Task: estimate the AM05 result for cementite (Fe3C) (Pnma).
Answer: magnetic moment 4.82 μB per formula unit

Q: What does r²SCAN give for Fe5Cu2Ag2NaSe10 (I-4)?
A: The magnetic moment is 0.00 μB per formula unit.

Q: What does r²SCAN+D3(BJ) give for ReMo4S9Te (Cm) (remark: another spin order may be lower)?
A: The magnetic moment is 0.57 μB per formula unit.

Q: What does r²SCAN+D4 give for 2H-LiNbSe2 (P63/mmc)?
A: The magnetic moment is 0.00 μB per formula unit.

Q: What does r²SCAN+rVV10 give for Sn2CaAs2 (R-3m)?
A: The magnetic moment is 0.00 μB per formula unit.

Task: estimate the r²SCAN+U result for CrInO3 (P21/c) (remark: the magnetic order is undecided).
Answer: magnetic moment 3.0 μB per formula unit

Q: What does r²SCAN+rVV10 give for ZrBi2Cs2Se6 (P-31m)?
A: The magnetic moment is 0.00 μB per formula unit.

Q: What does r²SCAN+U give for LiCrO2 (P4/mmm)?
A: The magnetic moment is 0.00 μB per formula unit.